Calculated properties

* Ag2PbCdCl6 (R3): GW (G₀W₀@r2SCAN) calculated energy band gap 4.52 eV
* Na4ZnO3 (Cc), spin-paired calculation: r2SCAN+U bulk modulus B 52 GPa
* NiPd3Cu4 (Immm): DFT (r2SCAN) mean-field transition temperature TMF 191 K, Curie–Weiss temperature 191 K
* MgHf2Ga2 (P4/mbm): DFT (r2SCAN) E_f -0.45 eV per atom
* GaPSe2S2 (P1): r2SCAN+rVV10 bulk modulus B 28 GPa
* SmAuAs2 (Pnma): DFT (r2SCAN) unscreened intraband plasma energy 2.36 eV, minimum unscreened plasma energy over polarizations 1.07 eV, lowest plasmon energy ħω_pl 14.80 eV, solar-weighted absorptance of an optically thick sample 50 %, daylight transmission at 10 nm thickness 20 %, spectral width of the hyperbolic regime 0.02 eV
* Mo(110)/SrO-terminated SrTiO3(001) stack: r2SCAN+rVV10 equilibrium interfacial distance d0 2.39 angstrom
* InSbSe (Cm), F on Se's site, site 2a at 0.89 0 0.22: r2SCAN+rVV10 with HSE06 band edges (remark: further charges may be stable) (+/−) defect level above the top of the valence band 1.03 eV, (+/−) defect level below the bottom of the conduction band 0.48 eV
* green phase Gd-211: DFT (r2SCAN) splitting between the top valence band and the next same-spin band 0.00 eV
* Ru3Ir on amorphous HfO2: r2SCAN with HSE06 band edges (remark: a learned potential made the glass; doubtful) hole injection barrier 3.414 eV
* CaAuSi (Imm2): DFT (r2SCAN) reflectance at a wavelength of 450 nm 42 %, reflectance at a wavelength of 550 nm 46 %, reflectance at a wavelength of 633 nm 42 %, reflectance at a wavelength of 650 nm 42 %
* V2FePd (P4/mmm): DFT (r2SCAN) shortest V–Fe distance 2.47 angstrom, Pd–Pd nearest-neighbor distance 2.71 angstrom